Calculated properties

inverse Heusler AlCoFe<sub>2</sub> / DFT-r2SCAN / first-neighbor distance r(Fe–Al): 2.47 Å / first-neighbor distance r(Fe–Co): 2.47 Å
BS (R3m) / r²SCAN+rVV10 / B–B nearest-neighbor distance: 1.72 Å / first-neighbor distance r(B–S): 1.95 Å
BiAs<sub>3</sub>S<sub>6</sub> (P2<sub>1</sub>/m) / r²SCAN+rVV10 / first-neighbor distance r(As–S): 2.24 Å / first-neighbor distance r(Bi–S): 2.65 Å
AgPd<sub>5</sub>As (P4/mmm) / DFT-r2SCAN / first-neighbor distance r(Pd–As): 2.48 Å / first-neighbor distance r(Pd–Ag): 2.83 Å